Crystal  Symmetry  Functional  Result
Al3BP4  R3m  r2SCAN  unit cell volume (hexagonal axes, Z = 3) 440.3 Å³; volume per atom 18.35 Å³
Sc₂AgAl intermetallic  Fm-3m, No. 225  r2SCAN  volume of the unit cell 319.4 Å³; number of formula units Z 4